{"formula": "4M-YSeF", "case": "positive charge carriers (holes)", "xc": "HSE06 + SOC", "peak thermoelectric power factor per relaxation time at 300 K [×10¹⁰ W/(m K² s)]": 4.0, "peak thermoelectric power factor per relaxation time at 600 K [×10¹⁰ W/(m K² s)]": 8.2, "peak thermoelectric power factor per relaxation time at 900 K [×10¹⁰ W/(m K² s)]": 12}
{"formula": "Ba4HfO6(10-11) surface", "sg": "R-3c, rhombohedral", "case": "outermost layer O, subsurface 2 Ba and, on the other side, outermost layer Ba, subsurface O", "xc": "r²SCAN", "averaged surface energy E_surf [J/m^2]": 0.83, "tensile surface stress averaged over both faces and all in-plane directions [N/m]": 0.6}